Task: estimate the DFT-r2SCAN result for the (10-11) facet of Ni3Pt4 [R3] (Ni termination above Pt, Ni and Pt).
Answer: electron work function 4.8 eV

Task: estimate the DFT-r2SCAN result for the (110) facet of A15 AlMo3 [Pm-3n] (Mo termination above Mo and Mo).
Answer: electron work function 3.9 eV